DFT results

crystal, space group, system, method, remark, result
Cu, -, at 600 kelvin, r2SCAN meta-GGA, "metallic, and in good metals electrons carry most of the heat; by r2SCAN, their part is 430 W/(m K) at 300 K; the lattice part leaves out scattering by electrons, so may be too high", κL 7.2 W/m·K; κL (isotopically pure) 7.3 W/m·K; κL at 100 nm grain size 6.6 W/m·K; lattice thermal diffusivity 2.0 mm²/s; isochoric heat capacity Cv 3.57 MJ/(m³ K); Cv-weighted anharmonic phonon linewidth as % of frequency 3.4
K₂Co(CO₃)₂·4H₂O, P2₁/c, at 300 kelvin, r²SCAN+U+rVV10, -, κL along b 1.2 W/m·K; κ_lat (c axis) 1.2 W/m·K